DFT results

Calculations on intermetallic Sc3Mn3Sn2 [P-6m2, #187] with AM05 yield a conventional cell volume of 144.8 Å³ and a number of atoms in the cell of 8.
Calculations on copper niobium selenide (CuNbSe3) [R-3, #148] with r2SCAN yield a unit cell volume (hexagonal axes) of 622.9 Å³ and a number of formula units Z of 6.
Calculations on intermetallic PtMg2 [Fm-3m, #225] with HSE06 yield a volume of the conventional unit cell of 243.4 Å³, a number of formula units Z of 4 and a volume per atom of 20.29 Å³.
With r2SCAN, we obtain for Bi2SeO6 [Cmce, #64] a cell volume V of 448.8 Å³, a number of atoms in the cell of 36 and a volume per atom of 12.47 Å³.
With PBE, we obtain for Pt3Cd3In2 [Pmm2] a volume of the unit cell (8 atoms) of 151.5 Å³.
Calculations on Cd3Be2Se4Te [R3m, #160] with PET-OMat-S (machine-learned potential) yield a cell volume (hexagonal axes, 30 atoms) of 775.2 Å³.
With r2SCAN, we obtain for YNiC2 [Amm2] a volume of the unit cell of 96.88 Å³ and a number of atoms in the cell of 8.
Calculations on NiAl (nickel monoaluminide) [P3m1, #156] with EAM (force field) (remark: doubtful: it relaxed to a cell whose proportions differ from the given one's by over 8%) yield a cell volume of 82.08 Å³ and a number of atoms in the cell of 6.
Calculations on Cd5STe4 [R3m, #160] with MACE-MPA-0 (machine-learned potential) yield a conventional cell volume (hexagonal axes, 30 atoms) of 1039 Å³.
With r2SCAN, we obtain for Ge3Si [P3m1, #156] a volume of the conventional unit cell (8 atoms) of 176.9 Å³ and a volume per atom of 22.11 Å³.
Calculations on HfZrN2O [I4mm, #107] with r2SCAN yield a cell volume V (10 atoms) of 174.8 Å³.
Calculations on Fe5Si [P-3m1] with r2SCAN yield a unit cell volume of 68.76 Å³, a number of atoms in the cell of 6 and a volume per atom of 11.46 Å³.
Calculations on rubidium potassium copper phosphide (Rb3K2CuP2) [R-3m, #166] with HSE06 yield a unit cell volume (hexagonal axes, Z = 3) of 752.4 Å³.
Calculations on MgSe2 [R-3m] with HSE06 yield a unit cell volume (hexagonal axes) of 223.1 Å³ and a number of formula units Z of 3.
Calculations on cristobalite-like germanium diselenide [I-42d, #122] with PET-MAD-S 1.6 (machine-learned potential) yield a conventional cell volume (Z = 4) of 336.7 Å³.
Calculations on silver indium gallium selenide (Ag2InGaSe4) [I-4, #82] with revPBE+D3(BJ) yield a cell volume V of 428.5 Å³ and a number of atoms in the cell of 16.
With rVV10, we obtain for HfZrVTe2Se4 [P1, #1] a cell volume V of 236.1 Å³ and a number of atoms in the cell of 9.
Calculations on intermetallic Y2ScZn6Al6 [Fmmm, #69] with r2SCAN yield a unit-cell volume (60 atoms) of 1067 Å³ and a volume per atom of 17.78 Å³.
With LDA, we obtain for In2Al2N3As [Pm, #6] a volume of the conventional unit cell of 120.5 Å³ and a number of formula units Z of 1.
With SevenNet-l3i5+D3(BJ) (machine-learned potential), we obtain for cadmium mercury telluride (CdHg4Te5) [Imm2, #44] a unit cell volume of 701.6 Å³ and a number of atoms in the cell of 20.
With r2SCAN, we obtain for intermetallic TaVCo2 [Fm-3m, #225] a unit cell volume (Z = 4) of 213.6 Å³.
With PET-OMAD-S (machine-learned potential), we obtain for Ga3BNP3 [Amm2, #38] a unit cell volume of 247.3 Å³, a number of atoms in the cell of 16 and a volume per atom of 15.46 Å³.
Calculations on ReO3-type titanium(III) fluoride with CHGNet 0.3.0 (machine-learned potential) yield a volume of the unit cell of 61.59 Å³ and a number of formula units Z of 1.
With PET-OMAD-S+D3(BJ) (machine-learned potential), we obtain for scandium gallium indium nitride (Sc2GaIn3N6) [C2/m, #12] a volume of the conventional unit cell (Z = 2) of 272.1 Å³ and a volume per atom of 11.34 Å³.